With r2SCAN, we obtain for trigonal GaAg10Mg6 (space group P-31m, trigonal) a ħω_p of 6.55 eV, an RMS Fermi velocity of 9.81 ×10⁵ m/s, a ρλ of 11.9 ×10⁻¹⁶ Ω m², a plasma frequency along the direction where it is lowest of 6.52 eV, an ωp,max of 6.56 eV and a ρλ along the most favorable axis of 11.8 ×10⁻¹⁶ Ω m².
With r2SCAN, we obtain for hexagonal Nb3Se3S (space group P63/m, hexagonal) a ħω_p of 1.82 eV, an RMS Fermi velocity of 2.42 ×10⁵ m/s, a ρλ of 45.9 ×10⁻¹⁶ Ω m², a plasma frequency along the direction where it is lowest of 0.84 eV, an ωp,max of 2.92 eV and a ρλ along the most favorable axis of 20.0 ×10⁻¹⁶ Ω m².
Calculations on rhombohedral Sc5La (space group R32, rhombohedral) with r2SCAN yield a ħω_p of 2.03 eV, an RMS Fermi velocity of 1.72 ×10⁵ m/s, a ρλ of 22.8 ×10⁻¹⁶ Ω m², a plasma frequency along the direction where it is lowest of 1.88 eV, an ωp,max of 2.29 eV and a ρλ along the most favorable axis of 18.6 ×10⁻¹⁶ Ω m².
Calculations on monoclinic Bi3AsTe2 (space group C2/c, monoclinic) with r2SCAN+rVV10 yield a ħω_p of 6.07 eV, an RMS Fermi velocity of 9.77 ×10⁵ m/s, a ρλ of 14.2 ×10⁻¹⁶ Ω m², a plasma frequency along the direction where it is lowest of 4.28 eV, an ωp,max of 7.87 eV and a ρλ along the most favorable axis of 9.21 ×10⁻¹⁶ Ω m².
Calculations on orthorhombic Ga3Sr3Ge2 (space group Cmcm, orthorhombic) with r2SCAN yield a ħω_p of 2.59 eV, an RMS Fermi velocity of 4.46 ×10⁵ m/s, a ρλ of 37.4 ×10⁻¹⁶ Ω m², a plasma frequency along the direction where it is lowest of 1.33 eV, an ωp,max of 3.71 eV and a ρλ along the most favorable axis of 20.0 ×10⁻¹⁶ Ω m².
Calculations on La2Rh3Ir2B4 (space group Fmmm) with r2SCAN yield a ħω_p of 2.60 eV, an RMS Fermi velocity of 3.56 ×10⁵ m/s, a ρλ of 27.9 ×10⁻¹⁶ Ω m², a plasma frequency along the direction where it is lowest of 1.82 eV, an ωp,max of 3.66 eV and a ρλ along the most favorable axis of 15.5 ×10⁻¹⁶ Ω m².
Calculations on orthorhombic Al2Au5Sr (space group Immm, orthorhombic) with r2SCAN yield a ħω_p of 5.53 eV, an RMS Fermi velocity of 8.58 ×10⁵ m/s, a ρλ of 14.2 ×10⁻¹⁶ Ω m², a plasma frequency along the direction where it is lowest of 4.69 eV, an ωp,max of 6.10 eV and a ρλ along the most favorable axis of 11.6 ×10⁻¹⁶ Ω m².
With r2SCAN, we obtain for hexagonal Au2Ba (space group P6/mmm, hexagonal) a ħω_p of 4.17 eV, an RMS Fermi velocity of 8.50 ×10⁵ m/s, a ρλ of 24.8 ×10⁻¹⁶ Ω m², a plasma frequency along the direction where it is lowest of 3.17 eV, an ωp,max of 4.59 eV and a ρλ along the most favorable axis of 21.1 ×10⁻¹⁶ Ω m².
With r2SCAN, we obtain for orthorhombic ZnPd3Mn (space group Cmcm, orthorhombic) a ħω_p of 4.35 eV, an RMS Fermi velocity of 6.35 ×10⁵ m/s, a ρλ of 17.7 ×10⁻¹⁶ Ω m², a plasma frequency along the direction where it is lowest of 4.10 eV, an ωp,max of 4.76 eV and a ρλ along the most favorable axis of 15.4 ×10⁻¹⁶ Ω m².
With r2SCAN, we obtain for Zr2Sn (space group P4/nmm) a ħω_p of 2.80 eV, an RMS Fermi velocity of 3.48 ×10⁵ m/s, a ρλ of 23.5 ×10⁻¹⁶ Ω m², a plasma frequency along the direction where it is lowest of 2.23 eV, an ωp,max of 3.05 eV and a ρλ along the most favorable axis of 20.0 ×10⁻¹⁶ Ω m².
With r2SCAN, we obtain for trigonal TaTiCAs (space group P-3m1, trigonal) a ħω_p of 2.74 eV, an RMS Fermi velocity of 4.70 ×10⁵ m/s, a ρλ of 32.7 ×10⁻¹⁶ Ω m², a plasma frequency along the direction where it is lowest of 2.71 eV, an ωp,max of 2.78 eV and a ρλ along the most favorable axis of 32.3 ×10⁻¹⁶ Ω m².
With r2SCAN, we obtain for MgAuZn2 (space group Cmcm) a ħω_p of 6.90 eV, an RMS Fermi velocity of 10.3 ×10⁵ m/s, a ρλ of 11.3 ×10⁻¹⁶ Ω m², a plasma frequency along the direction where it is lowest of 5.20 eV, an ωp,max of 8.55 eV and a ρλ along the most favorable axis of 7.55 ×10⁻¹⁶ Ω m².
With r2SCAN, we obtain for monoclinic TiZrHf2N4 (space group P2/m, monoclinic) a ħω_p of 7.16 eV, an RMS Fermi velocity of 7.77 ×10⁵ m/s, a ρλ of 7.75 ×10⁻¹⁶ Ω m², a plasma frequency along the direction where it is lowest of 6.38 eV, an ωp,max of 7.60 eV and a ρλ along the most favorable axis of 7.05 ×10⁻¹⁶ Ω m².
With r2SCAN, we obtain for hexagonal In4Au6Sr (space group P-6, hexagonal) a ħω_p of 4.99 eV, an RMS Fermi velocity of 7.38 ×10⁵ m/s, a ρλ of 15.9 ×10⁻¹⁶ Ω m², a plasma frequency along the direction where it is lowest of 4.63 eV, an ωp,max of 5.65 eV and a ρλ along the most favorable axis of 12.9 ×10⁻¹⁶ Ω m².
Calculations on monoclinic BiTl3Po (space group P21/m, monoclinic) with r2SCAN+rVV10 yield a ħω_p of 0.93 eV, an RMS Fermi velocity of 3.73 ×10⁵ m/s, a ρλ of 227 ×10⁻¹⁶ Ω m², a plasma frequency along the direction where it is lowest of 0.81 eV, an ωp,max of 1.03 eV and a ρλ along the most favorable axis of 184 ×10⁻¹⁶ Ω m².
Calculations on Cu4Au2Al (space group I4/mmm) with r2SCAN yield a ħω_p of 6.26 eV, an RMS Fermi velocity of 8.89 ×10⁵ m/s, a ρλ of 11.7 ×10⁻¹⁶ Ω m², a plasma frequency along the direction where it is lowest of 5.90 eV, an ωp,max of 6.43 eV and a ρλ along the most favorable axis of 11.3 ×10⁻¹⁶ Ω m².
Calculations on tetragonal Nb4SiSb2 (space group I4/mcm, tetragonal) with r2SCAN yield a ħω_p of 3.09 eV, an RMS Fermi velocity of 3.39 ×10⁵ m/s, a ρλ of 19.1 ×10⁻¹⁶ Ω m², a plasma frequency along the direction where it is lowest of 2.66 eV, an ωp,max of 3.82 eV and a ρλ along the most favorable axis of 14.3 ×10⁻¹⁶ Ω m².
With r2SCAN, we obtain for tetragonal Al2ZnSc2 (space group P4/mbm, tetragonal) a ħω_p of 3.00 eV, an RMS Fermi velocity of 4.04 ×10⁵ m/s, a ρλ of 24.3 ×10⁻¹⁶ Ω m², a plasma frequency along the direction where it is lowest of 2.88 eV, an ωp,max of 3.22 eV and a ρλ along the most favorable axis of 19.5 ×10⁻¹⁶ Ω m².